{"compound": "TaPdAu", "space_group": "Pnma", "system": "element: Au", "method": "r2SCAN, harmonic, at constant volume", "CV(298 K) from r2SCAN harmonic phonons [J/(mol K)]": 72.3}